Within r²SCAN+D3(BJ), LaAu2ZnGa2 in P-3m1 is found to have a cell volume of 117.9 Å³ and a number of formula units Z of 1.
WAs2 in C2/m, No. 12 was studied in DFT (PBEsol), where its cell volume equals 191.5 Å³ and its number of formula units Z equals 4.
PbBr2 in P4/nmm, No. 129 was studied in r²SCAN+rVV10, where its cell volume equals 181.9 Å³ and its number of atoms in the cell equals 6.
Cd2Zn3Se3Te2 in R3m, No. 160 was studied in DFT (r2SCAN), where its cell volume (hexagonal axes) equals 824.4 Å³ and its number of atoms in the cell equals 30.
BaLaNO in R3m was studied in AM05, where its cell volume (hexagonal axes) equals 235.2 Å³, its number of formula units Z equals 3 and its volume per atom equals 19.60 Å³.
HgZn4S4Se in R3m, No. 160 was studied in Stillinger-Weber (force field), where its cell volume (hexagonal axes) equals 644.0 Å³ and its number of formula units Z equals 3.
Ra2BaI6 in P-3m1, No. 164 was studied in r²SCAN+rVV10, where its cell volume (9 atoms) equals 438.4 Å³.
La3As2P in P-3m1, No. 164 was studied in MACE-MPA-0 (machine-learned potential), where its cell volume equals 174.5 Å³ and its number of atoms in the cell equals 6.